compound  space group  functional  result
Hg3Se2Te  No. 186  r2SCAN  cell volume V (12 atoms) 380.0 Å³; volume per atom 31.67 Å³
Ti4AgIn  No. 65  r2SCAN  cell volume V 213.2 Å³; number of formula units Z 2; volume per atom 17.77 Å³
WAs2  No. 12  r2SCAN  cell volume V (Z = 4) 204.1 Å³; volume per atom 17.01 Å³
BaZrO3  No. 194  PBEsol  cell volume V 455.3 Å³; number of formula units Z 6
Fe2Al2Se5  No. 164  r2SCAN+rVV10  cell volume V (9 atoms) 197.7 Å³
NaCl-type CaTe  -  r2SCAN  cell volume V (Z = 4) 260.3 Å³
La4PdSi3  Pmm2  r2SCAN  cell volume V 209.2 Å³; number of formula units Z 1
rocksalt TaC  -  LDA  cell volume V (Z = 4) 86.25 Å³
MnRh2Al3  P4/mmm  PBEsol  cell volume V (Z = 1) 77.20 Å³
La2(Te2O4)(SO4)2  No. 14  r2SCAN+rVV10  cell volume V (36 atoms) 520.9 Å³; volume per atom 14.47 Å³
YIn3N4  No. 166  MACE-MPA-0 (machine-learned potential)  cell volume V (hexagonal axes) 325.3 Å³; number of atoms in the cell 24; volume per atom 13.56 Å³
Li2SiTe3  No. 36  r2SCAN+rVV10  cell volume V (Z = 4) 704.6 Å³